According to PBEsol, Ti4Pd in I4/mmm has a cell volume (10 atoms) of 159.0 Å³.
According to PET-OMat-S (machine-learned potential), Hf2ZrCN2 in #107 has a cell volume (Z = 2) of 145.5 Å³.
According to r2SCAN, MnFeNi4Ga2 in #123 has a cell volume (Z = 1) of 94.62 Å³.
According to r2SCAN, In5AlP6 in #146 has a cell volume (hexagonal axes, Z = 3) of 892.0 Å³ and a volume per atom of 24.78 Å³.
At the r2SCAN level, Tm3Ni6Si2 in Im-3m shows a cell volume (Z = 4) of 641.5 Å³.
At the LDA level, W6C5 in #12 shows a cell volume (22 atoms) of 235.1 Å³.
At the rev-vdW-DF2 level, Sr2Pt2InSi in #99 shows a cell volume of 151.0 Å³ and a number of formula units Z of 1.
According to PBEsol, SbGa2AlN4 in #115 has a cell volume of 100.7 Å³ and a number of formula units Z of 1.